Calculated properties

[r2SCAN+rVV10] HfSnO4 (space group #65): volume of the unit cell = 147.2 Å³, number of formula units Z = 2
[PET-OMat-S (machine-learned potential)] NiIn2 (space group #164): volume of the unit cell (Z = 1) = 58.78 Å³, volume per atom = 19.59 Å³
[r2SCAN+D3(BJ)] Rb2AgInCl6 double perovskite (space group Fm-3m): volume of the unit cell = 1108 Å³, number of atoms in the cell = 40, volume per atom = 27.70 Å³
[r²SCAN] Cu2WO6 (space group #1): volume of the unit cell (18 atoms) = 219.1 Å³
[r2SCAN+rVV10] RbSnF3 (space group #160): volume of the unit cell (hexagonal axes, Z = 3) = 309.0 Å³
[revPBE+D3] BaSi2O5 (space group Pnma): volume of the unit cell (Z = 4) = 483.2 Å³
[PBEsol] NbCoNiSi2 (space group #119): volume of the unit cell = 125.6 Å³, number of atoms in the cell = 10
[BEEF-vdW] AlB2-type tantalum diboride (space group #191): volume of the unit cell = 27.68 Å³, number of formula units Z = 1